Calculated properties

As₂TeSe₂ [P2₁/c]
functional: r²SCAN+rVV10
unit-cell volume: 552.8 Å³
number of atoms in the cell: 20